r2SCAN+U shifted to the HSE06 gap run on YVF₅ [C2/c] finished: direct absorption onset at α = 1 μm⁻¹ = 4.88 eV, computed absorption onset relative to the band gap = 1.09 eV, direct absorption onset at α = 10 μm⁻¹ = 4.98 eV, optical absorption coefficient for vertical transitions at a wavelength of 589 nm = 0.00 per μm, ideal solar cell efficiency for a 0.5 μm thick absorber with direct absorption only = 0.0 %
r2SCAN shifted to the HSE06 gap run on RaCmF₅ [C2/c] finished: direct absorption onset at α = 1 μm⁻¹ = 7.10 eV, computed absorption onset relative to the band gap = 0.18 eV, direct absorption onset at α = 10 μm⁻¹ = 8.48 eV, optical absorption coefficient for vertical transitions at a wavelength of 589 nm = 0.00 per μm, ideal solar cell efficiency for a 0.5 μm thick absorber with direct absorption only = 0.0 %
r2SCAN shifted to the HSE06 gap run on NaLi₂Cl₃ [I4/mmm] finished: direct absorption onset at α = 1 μm⁻¹ = 7.17 eV, computed absorption onset relative to the band gap = 0.02 eV, direct absorption onset at α = 10 μm⁻¹ = 7.74 eV, optical absorption coefficient for vertical transitions at a wavelength of 589 nm = 0.00 per μm, ideal solar cell efficiency for a 0.5 μm thick absorber with direct absorption only = 0.0 %
r2SCAN+rVV10 shifted to the HSE06 gap run on Rb2K3NaCl6 [C2/m] finished: direct absorption onset at α = 1 μm⁻¹ = 6.41 eV, computed absorption onset relative to the band gap = 0.02 eV, direct absorption onset at α = 10 μm⁻¹ = 7.14 eV, optical absorption coefficient for vertical transitions at a wavelength of 589 nm = 0.00 per μm, ideal solar cell efficiency for a 0.5 μm thick absorber with direct absorption only = 0.0 %
r2SCAN+rVV10 shifted to the HSE06 gap run on Na₂HgGeS₄ [I-4] finished: direct absorption onset at α = 1 μm⁻¹ = 3.03 eV, computed absorption onset relative to the band gap = 0.08 eV, direct absorption onset at α = 10 μm⁻¹ = 3.77 eV, optical absorption coefficient for vertical transitions at a wavelength of 589 nm = 0.00 per μm, ideal solar cell efficiency for a 0.5 μm thick absorber with direct absorption only = 4.2 %
r2SCAN shifted to the HSE06 gap run on K3NiO2 [P42/mnm] finished: direct absorption onset at α = 1 μm⁻¹ = 3.84 eV, computed absorption onset relative to the band gap = 1.16 eV, direct absorption onset at α = 10 μm⁻¹ = 4.24 eV, optical absorption coefficient for vertical transitions at a wavelength of 589 nm = 0.00 per μm, ideal solar cell efficiency for a 0.5 μm thick absorber with direct absorption only = 0.5 %
r2SCAN+rVV10 shifted to the HSE06 gap run on RbNaPu₂Br₈ [P2/m] finished: direct absorption onset at α = 1 μm⁻¹ = 4.93 eV, computed absorption onset relative to the band gap = 1.49 eV, direct absorption onset at α = 10 μm⁻¹ = 5.95 eV, optical absorption coefficient for vertical transitions at a wavelength of 589 nm = 0.00 per μm, ideal solar cell efficiency for a 0.5 μm thick absorber with direct absorption only = 0.1 %
r2SCAN shifted to the HSE06 gap run on TlCu(SeO₄)(OH) [P2₁/m] finished: direct absorption onset at α = 1 μm⁻¹ = 4.07 eV, computed absorption onset relative to the band gap = 0.23 eV, direct absorption onset at α = 10 μm⁻¹ = 4.43 eV, optical absorption coefficient for vertical transitions at a wavelength of 589 nm = 0.00 per μm, ideal solar cell efficiency for a 0.5 μm thick absorber with direct absorption only = 0.0 %
r2SCAN+rVV10 shifted to the HSE06 gap run on C₃₀H₃₂N₆O₂ [P-1] finished: direct absorption onset at α = 1 μm⁻¹ = 3.90 eV, computed absorption onset relative to the band gap = 0.06 eV, direct absorption onset at α = 10 μm⁻¹ = 4.18 eV, optical absorption coefficient for vertical transitions at a wavelength of 589 nm = 0.00 per μm, ideal solar cell efficiency for a 0.5 μm thick absorber with direct absorption only = 0.1 %
r2SCAN+rVV10 shifted to the HSE06 gap run on TbHICl [R3m] (remark: 4f levels left out) finished: direct absorption onset at α = 1 μm⁻¹ = 4.40 eV, computed absorption onset relative to the band gap = 0.12 eV, direct absorption onset at α = 10 μm⁻¹ = 4.49 eV, optical absorption coefficient for vertical transitions at a wavelength of 589 nm = 0.00 per μm, ideal solar cell efficiency for a 0.5 μm thick absorber with direct absorption only = 0.0 %
r2SCAN+rVV10 shifted to the HSE06 gap run on LiC₅H₃O₄N₂·H₂O [P1] finished: direct absorption onset at α = 1 μm⁻¹ = 4.16 eV, computed absorption onset relative to the band gap = 0.05 eV, direct absorption onset at α = 10 μm⁻¹ = 4.16 eV, optical absorption coefficient for vertical transitions at a wavelength of 589 nm = 0.00 per μm, ideal solar cell efficiency for a 0.5 μm thick absorber with direct absorption only = 0.0 %
r2SCAN+U shifted to the HSE06 gap run on LuTiF₆ [Immm] finished: direct absorption onset at α = 1 μm⁻¹ = 3.36 eV, computed absorption onset relative to the band gap = 0.24 eV, direct absorption onset at α = 10 μm⁻¹ = 7.01 eV, optical absorption coefficient for vertical transitions at a wavelength of 589 nm = 0.00 per μm, ideal solar cell efficiency for a 0.5 μm thick absorber with direct absorption only = 0.5 %
r2SCAN+rVV10 shifted to the HSE06 gap run on Cs₂TeBr₄Cl₂ [I4/mmm] finished: direct absorption onset at α = 1 μm⁻¹ = 2.99 eV, computed absorption onset relative to the band gap = 0.37 eV, direct absorption onset at α = 10 μm⁻¹ = 3.07 eV, optical absorption coefficient for vertical transitions at a wavelength of 589 nm = 0.00 per μm, ideal solar cell efficiency for a 0.5 μm thick absorber with direct absorption only = 4.0 %
r2SCAN+rVV10 shifted to the HSE06 gap run on C₁₀H₁₅NO [P2₁] finished: direct absorption onset at α = 1 μm⁻¹ = 6.03 eV, computed absorption onset relative to the band gap = 0.19 eV, direct absorption onset at α = 10 μm⁻¹ = 6.25 eV, optical absorption coefficient for vertical transitions at a wavelength of 589 nm = 0.00 per μm, ideal solar cell efficiency for a 0.5 μm thick absorber with direct absorption only = 0.0 %
r2SCAN+U+rVV10 shifted to the HSE06 gap run on Rb₂LiMnBr₅ [Cmc2₁] finished: direct absorption onset at α = 1 μm⁻¹ = 4.92 eV, computed absorption onset relative to the band gap = 0.31 eV, direct absorption onset at α = 10 μm⁻¹ = 5.67 eV, optical absorption coefficient for vertical transitions at a wavelength of 589 nm = 0.00 per μm, ideal solar cell efficiency for a 0.5 μm thick absorber with direct absorption only = 0.0 %
r2SCAN+U shifted to the HSE06 gap run on DyCrTeO₆ [P-31c] (remark: 4f levels left out) finished: direct absorption onset at α = 1 μm⁻¹ = 4.79 eV, computed absorption onset relative to the band gap = 0.31 eV, direct absorption onset at α = 10 μm⁻¹ = 4.98 eV, optical absorption coefficient for vertical transitions at a wavelength of 589 nm = 0.00 per μm, ideal solar cell efficiency for a 0.5 μm thick absorber with direct absorption only = 0.0 %